Simulation summary

When CuAuSe2S2 [P2_1/m, No. 11] is calculated with DFT (r2SCAN), the 3d orbital population per Cu atom (occupied states) is 9.7, the Cu 3d-band center vs. VBM (occupied states) is -2.17 eV, the 5d orbital population per Au atom (occupied states) is 9.2, the Au 5d-band center vs. VBM (occupied states) is -4.82 eV, the 4p orbital population per Se atom (occupied states) is 4.3 and the Se 4p-band center vs. VBM (occupied states) is -3.55 eV.

We ran DFT (r2SCAN) on CeVO4Cl [C2/m, No. 12] and found that its 5d orbital population per Ce atom (occupied states) is 1.3, its Ce 5d-band center vs. VBM (occupied states) is -3.08 eV, its 4f orbital population per Ce atom (occupied states) is 0.9, its Ce 4f-band center vs. VBM (occupied states) is -1.67 eV, its 3d orbital population per V atom (occupied states) is 2.9 and its V 3d-band center vs. VBM (occupied states) is -3.44 eV.

We ran r²SCAN+U on perovskite GdTiO3 and found that its 2p orbital population per O atom (occupied states) is 4.9 and its O 2p-band center vs. VBM (occupied states) is -4.93 eV.

When La2Ni2Ga3 intermetallic [C2/m, No. 12] is calculated with DFT (r2SCAN), the 4s orbital population per Ga atom (occupied states) is 1.1, the normalized first moment of the occupied Ga 4s projected density of states about E_F is -6.66 eV, the 4p orbital population per Ga atom (occupied states) is 2.2 and the normalized first moment of the occupied Ga 4p projected density of states about E_F is -2.91 eV.